Formula; Symmetry; System; Method; Remark; Result
ordered BaSe₀.₈S₀.₂; Immm, no. 71; N_{S}; DFT-HSE06; -; "transition level above valence band (0/-1) 1.87 eV; transition level below conduction band (0/-1) 0.97 eV"
Y4Ni3Pd; Pm; -; DFT-r2SCAN; -; "electrons per atom (filled shells, Y 4d) 2.1; band centre from the Fermi level (filled shells, Y 4d) -2.03 eV; electrons per atom (filled shells, Ni 3d) 8.9; band centre from the Fermi level (filled shells, Ni 3d) -1.75 eV; electrons per atom (filled shells, Pd 4d) 9.3; band centre from the Fermi level (filled shells, Pd 4d) -3.70 eV"
CrP₂Se₆; R3, no. 146; +3% biaxial strain parallel to (0001); DFT-HSE06; -; calculated band gap 0.00 eV
PbNa₄Si₂Te₆; C2, no. 5; -; r2SCAN+rVV10; -; "hole mass (at 17° from [101]) 0.64 m_e; hole mass (along b) 1.2 m_e; hole mass (at 11° from [10−1]) 2.5 m_e"
Ga₄Zn₃CuCa₂; P4̄m2, no. 115; -; DFT-r2SCAN; -; "quadrupole coupling size (Cu) 1.53 MHz; highest NQR line (Cu) 0.764 MHz"
BiSn₄Sb₃; Pm3̄m, no. 221; -; r2SCAN+rVV10; -; "unscreened plasma energy of free electrons 8.50 eV; lowest plasmon 4.99 eV; width of clear window above plasmon 0.00 eV; plasmonic quality −ε1/ε2 at 633 nm 1.8; sunlight absorbed by an opaque piece 14 %; daylight through a 10 nm film 14 %"
SrMg2ZnSi; I4mm; -; DFT-r2SCAN; -; "field gradient Vzz (Sr) 3.47 ×10²¹ V/m²; field gradient's asymmetry (Sr) 0.00; quadrupole coupling size (Sr) 25.6 MHz; highest NQR line (Sr) 4.27 MHz; field gradient Vzz (Mg) 0.89 ×10²¹ V/m²; field gradient's asymmetry (Mg) 0.54"
SnGa₂Mg₈; C2/m, no. 12; -; DFT-r2SCAN; -; states at Fermi level with spin-orbit coupling 0.28 per eV per atom
ZnMnCaP₂(011̄1) slab; P3m1, no. 156; -; DFT-r2SCAN; -; surface energy 0.64 J/m2
GaAgPdMg(111) slab; F4̄3m, no. 216; terminated by half a plane of Ag, with Ga beneath; DFT-r2SCAN; -; work function 4.32 eV
In0.4375Ga0.5625Sb/In0.125Al0.875Sb on GaSb(001); -; -; HSE06 + spin-orbit coupling; -; "electron barrier from the first layer into the second 0.562 eV; hole barrier from the first layer into the second 0.463 eV; calculated first layer's gap 0.326 eV; calculated second layer's gap 1.35 eV"
Ti₃Si₅C₈; P3m1, no. 156; -; AM05; doubtful: it includes the strain energy of another functional's geometry; formation energy -0.10 eV/atom
C₁₉H₂₄N₄O₂; P1, no. 1; -; r2SCAN+rVV10; -; "elastic constant (C11) 38.0 GPa; elastic constant (C12) 5.6 GPa; elastic constant (C13) 8.3 GPa; elastic constant (C22) 18.7 GPa; elastic constant (C23) 8.7 GPa; elastic constant (C33) 25.9 GPa"
diniobium carbide (Nb₂C); P3̄m1, no. 164; (011̄2) surface; DFT-r2SCAN; -; surface energy 2.70 J/m2
SnAg₂MgS₄; P4̄2m, no. 111; -; DFT-HSE06; -; calculated smallest direct gap 1.658 eV
CsLaS2; R-3m; -; r2SCAN+rVV10; -; isochoric specific heat at 298 K 0.284 J/(g K)